Calculated properties

r2SCAN+rVV10 predicts that orthorhombic Mg3ZnSe4 (Pmn21, No. 31) has a cell volume of 401.6 Å³ and a number of formula units Z of 2. DFT-PBE gives monoclinic Ta3RhB4 (C2/m, No. 12) a cell volume of 350.7 Å³, a number of atoms in the cell of 32 and a volume per atom of 10.96 Å³.